{"compound": "Na4PrPu3S8", "space_group": "R-3m", "method": "r2SCAN", "Pu-site m_spin magnitude (incl. SOC, excl. 4f moments) [Bohr magnetons]": 4.57, "total spin magnetization (SOC included, 4f moments excluded) [μB per formula unit]": 14.54}